Computed values

Crystal  Space group  Method  Cell volume V (hexagonal axes) [Å³]  Number of formula units Z
ZnHgSTe  R3m  DFT (PBE)  340.9  3